Computed values

compound & space group & method & result \\
\hline
V$_2$O$_3$(OH) & Pmc2$_1$ & r2SCAN+U+rVV10 & cell volume 134.0 Å³; number of atoms in the cell 14; volume per atom 9.570 Å³ \\
YPd$_4$Ga$_2$Al & R$\bar{3}$m & r2SCAN meta-GGA & conventional cell volume (hexagonal axes) 400.1 Å³; number of atoms in the cell 24; volume per atom 16.67 Å³ \\
GaAl3As2Sb2 & Cm & TM & unit cell volume 408.9 Å³; number of formula units Z 2 \\
Heusler TiRu$_2$Sn & Fm$\bar{3}$m & HSE06 hybrid DFT & conventional cell volume (16 atoms) 241.1 Å³ \\
Li$_4$CoO$_3$ & Cc & PBE+U & cell volume V (32 atoms) 323.8 Å³ \\
SnBi & I$\bar{4}$m2 & r2SCAN+rVV10 & cell volume V (4 atoms) 121.4 Å³ \\
Ta$_2$Nb & I4/mmm & HSE06 hybrid DFT & volume of the unit cell 108.2 Å³; number of atoms in the cell 6 \\
InGa$_3$As$_3$N & Pm & PET-OMAD-S (machine-learned potential) & unit cell volume (Z = 1) 164.9 Å³; volume per atom 20.61 Å³ \\
ordered ZnSi$_{0.25}$Ge$_{0.75}$O$_3$ & R3 & HSE06 hybrid DFT & conventional cell volume (hexagonal axes, 60 atoms) 551.2 Å³; volume per atom 9.187 Å³ \\
Ba$_3$CaMg$_2$B$_3$O$_9$F$_3$ & R3 & PBE+D3 & volume of the conventional unit cell (hexagonal axes) 916.0 Å³; number of atoms in the cell 63 \\
CSi$_4$ & I$\bar{4}$m2 & r2SCAN meta-GGA & volume of the conventional unit cell (Z = 4) 315.2 Å³ \\
HfTa$_5$N$_6$ & P$\bar{6}$m2 & DFT (PBE) & unit cell volume 130.7 Å³; number of formula units Z 1 \\
ordered Ga$_{0.5}$Al$_{0.5}$P$_{0.5}$Sb$_{0.5}$ & Cm & DFT (PBE) & volume of the unit cell 401.9 Å³; number of atoms in the cell 16; volume per atom 25.12 Å³ \\
Ir$_7$NiSn$_4$ & C2/m & r2SCAN meta-GGA & unit cell volume 379.4 Å³; number of formula units Z 2 \\
AsSe2 & C2 & r2SCAN+rVV10 & unit cell volume (24 atoms) 636.7 Å³ \\
Pr$_2$CoCrO$_6$ & P2$_1$/c & r2SCAN meta-GGA & unit cell volume (Z = 2) 225.8 Å³ \\
2H-AlP & - & MACE-MPA-0 (machine-learned potential) & unit cell volume (4 atoms) 83.18 Å³; volume per atom 20.80 Å³ \\
InSn2 & I4/mmm & r2SCAN meta-GGA & cell volume 162.7 Å³; number of formula units Z 2; volume per atom 27.12 Å³ \\
ScIrO$_4$ & P2$_1$/c & r2SCAN+rVV10 & cell volume V 264.4 Å³; number of formula units Z 4 \\
Mg$_3$TaIr$_4$ & P4/mmm & r2SCAN meta-GGA & cell volume (Z = 1) 119.9 Å³ \\
Ca2Pb3Si3 & P-4m2 & DFT (PBEsol) & conventional cell volume (Z = 1) 185.2 Å³; volume per atom 23.15 Å³ \\
Al$_3$BN$_4$ & P$\bar{6}$m2 & PET-OMAD-S (machine-learned potential) & unit-cell volume (8 atoms) 72.18 Å³; volume per atom 9.023 Å³ \\
Pd5In & P-6m2 & r2SCAN+SOC & unit cell volume 95.96 Å³; number of atoms in the cell 6 \\
Cu$_3$PS$_4$ & I$\bar{4}$2m & HSE06 hybrid DFT & unit-cell volume 281.6 Å³; number of formula units Z 2; volume per atom 17.60 Å³ \\